Simulation summary

Crystal & Space group & Case & Method & Calculated band gap Eg [eV] & experiment \\
\hline
β-lithium phosphate & Pmn2_1, No. 31 & - & r2SCAN meta-GGA & 6.83 & Li3PO4 (γ, Pnma): band gap = 8.0 eV (single crystal) \\
K2PdS2 & Immm & (100) surface, 5.4 Å film & r2SCAN meta-GGA & 0.00 & - \\
K3YAs2O6 & P-3m1, No. 164 & - & r2SCAN meta-GGA & 3.98 & - \\
SrMgCdN2 & I4mm, No. 107 & on the lattice of SrMgZnN2 & SCAN+rVV10 & 0.44 & - \\